Simulation summary

AuAlTe$_{2}$ in I$\bar{4}$2d, no. 122 | HSE06+D3 | ε(0): 11.3
Na2Li2ZrO4 in C2/m | PBEsol | ε(0): 11.4
BaMn$_{2}$Sb$_{2}$ in I4/mmm, no. 139 | r²SCAN+rVV10 and HSE06 | ε(0): 20.6
BaMgO$_{2}$ in Pnma, no. 62 | PBEsol | ε(0): 19.0
MgCd$_{2}$O$_{3}$ in Cmc2$_{1}$, no. 36 | r²SCAN | ε(0): 8.7
Li2CdGeO4 in Pmn21 | r²SCANh | ε(0): 7.0
ordered GaSb$_{0.5}$P$_{0.5}$ in P$\bar{4}$m2, no. 115 | r²SCAN and r²SCAN+rVV10 | ε(0): 14.2
Ga$_{4}$Cr$_{2}$O$_{9}$ in P$\bar{3}$c1, no. 165 | r²SCAN+U and HSE06 | ε(0): 12.7
Cs2Na2OI2 in I4/mmm | r²SCAN+D3(BJ) | ε(0): 10.6
ordered Rb$_{0.5}$K$_{0.5}$Cl in Fm$\bar{3}$m, no. 225 | PBEsol | ε(0): 8.1
Li2B2STe2Se in C2 | r²SCAN | ε(0): 8.8
Cr1 F6 Ti1 in No. 2 | r²SCAN+U and HSE06 | ε(0): 6.0
ordered InTe$_{0.5}$S$_{0.5}$ in Pmn2$_{1}$, no. 31, -1% uniaxial strain along [001] | r²SCAN | ε(0): 14.8
BeGeN2 in I-42d | r²SCAN | ε(0): 9.1
BaH$_{2}$TeO$_{2}$F$_{4}$ in Pmn2$_{1}$, no. 31 | r²SCAN | ε(0): 10.4
CaCu2SiSe4 in I-42m | r²SCAN | ε(0): 10.3
Tl2SiF6 in Fm-3m | r²SCAN | ε(0): 12.2
ordered In$_{0.75}$Ga$_{0.25}$Te$_{0.25}$Se$_{0.5}$S$_{0.25}$ in Pm, no. 6 | r²SCAN | ε(0): 17.1
strontium thioaluminate in I422, no. 97, +1.6% biaxial strain in the (110) plane | r²SCAN+D3(BJ) | ε(0): 8.8
rock-salt CaTe in Fm-3m | HSE06 | ε(0): 11.4
Cd$_{2}$SnSe$_{3}$S in Cm, no. 8 | PBEsol (remark: doubtful) | ε(0): 10.6
SrC$_{2}$N$_{4}$H$_{2}$ in C2/c, no. 15 | r²SCANh | ε(0): 6.8
K4P2S6·4H2O in P21/c | r²SCAN | ε(0): 6.7
copper metaphosphate in C2/c, no. 15 | r²SCAN and HSE06 | ε(0): 4.3